Crystal, Symmetry, Theory, Result
cubic MgZrIrAl, F4̄3m, r2SCAN+D3(BJ)-ATM, conventional cell volume 262.5 Å³; number of atoms in the cell 16
orthorhombic Al₂B₄N₃Sb₃, Amm2, DFT-LDA, unit-cell volume (Z = 2) 375.3 Å³
rhombohedral PtNiTe₂, R3m, GGA-PBEsol, unit cell volume (hexagonal axes) 250.4 Å³; number of formula units Z 3
tetragonal SbH₄I, P4/nmm, rev-vdW-DF2, unit cell volume (Z = 2) 206.6 Å³
orthorhombic Ho₂PdSn₆, Cmmm, r²SCAN, volume of the unit cell 443.9 Å³; number of formula units Z 2; volume per atom 24.66 Å³
orthorhombic K₄BaV₂S₈, Ibam, r2SCAN+rVV10, volume of the conventional unit cell 1607 Å³; number of formula units Z 4
monoclinic BiVO₂(SeO₃)₂, P2₁/c, optB86b-vdW, unit cell volume (Z = 8) 1322 Å³
PbTh2O4F2, P-3m1, r²SCAN, cell volume (Z = 1) 138.5 Å³
tetragonal Si₂GeC, P4̄m2, GFN1-xTB (tight binding), volume of the conventional unit cell 65.23 Å³; number of formula units Z 1; volume per atom 16.31 Å³
Nb2GaC MAX phase, P63/mmc, HSE, unit-cell volume 114.3 Å³; number of atoms in the cell 8; volume per atom 14.29 Å³
Ba8Si6Bi, Pbcn, r²SCAN, unit cell volume 2117 Å³; number of atoms in the cell 60
monoclinic Si₃C₂Ge, Cm, rSCAN, unit cell volume 315.5 Å³; number of formula units Z 4